Simulation summary

Q: What does DFT-r2SCAN give for Co8Cu [I4/mmm, no. 139]?
A: The theoretical energy band gap is 0.00 eV.

Task: estimate the DFT-HSE06 result for SrCu3O4 [Cmmm, no. 65].
Answer: theoretical energy band gap 2.79 eV

Measurements on MoO3 (Pnma) find a band gap of 2.9 eV.
Q: What does DFT-HSE06 give for MoO3 [Ama2]?
A: The theoretical energy band gap is 3.55 eV.

Q: What does DFT-HSE06 give for Au2ScInS4 [P222_1, no. 17]?
A: The theoretical energy band gap is 2.03 eV.

Experimentally, Ca (Fm-3m) has a band gap of 0 eV (fcc, a metal, no gap).
Q: What does DFT-HSE06 give for fcc Ca [Fm-3m]?
A: The theoretical energy band gap is 0.00 eV.

Task: estimate the DFT-r2SCAN result for LaCO [C2/m, no. 12].
Answer: theoretical energy band gap 3.39 eV

Q: What does DFT-HSE06 give for BiAl(PO4)2 [C2/m, no. 12]?
A: The theoretical energy band gap is 5.17 eV.

Task: estimate the DFT-HSE06 result for BaCaHgP2 [Cmc21].
Answer: theoretical energy band gap 1.18 eV

Q: What does r²SCAN+SOC give for Mo2CuNi [Pmm2, no. 25]?
A: The theoretical energy band gap is 0.00 eV.

Task: estimate the DD-RSH-CAM with spin-orbit coupling result for Cu2ZnSiTe2S2 [C2, no. 5].
Answer: theoretical energy band gap 2.01 eV

Q: What does DFT-r2SCAN give for Y2HfN3 [C2/m, no. 12]?
A: The theoretical energy band gap is 0.00 eV.

Task: estimate the DFT-PBEsol result for the (110) surface of Mg3AuZn2 [P4/mmm] (7.0 Å film).
Answer: theoretical energy band gap 0.00 eV

Task: estimate the DFT-HSE06 result for Rb16PdGe7Cl46 [I4/mmm, no. 139].
Answer: theoretical energy band gap 2.73 eV

Task: estimate the mBEEF result for Rh2CdSn3 [Fmmm, no. 69].
Answer: theoretical energy band gap 0.00 eV

Task: estimate the DFT-HSE06 result for InAlF6 [C2/m, no. 12].
Answer: theoretical energy band gap 7.32 eV

Q: What does r²SCAN+rVV10 give for Sn2TeBr2 [R-3m, no. 166]?
A: The theoretical energy band gap is 1.32 eV.